r2SCAN+U gives Ta4FeNiO12 (space group Cmmm) a molar heat capacity at constant volume at 50 K of 54 J/(mol K), a molar heat capacity at constant volume at 100 K of 140 J/(mol K), a molar heat capacity at constant volume at 200 K of 270 J/(mol K), a molar heat capacity at constant volume at 298 K of 340 J/(mol K), a molar heat capacity at constant volume at 600 K of 414 J/(mol K) and a molar heat capacity at constant volume at 1000 K of 436 J/(mol K).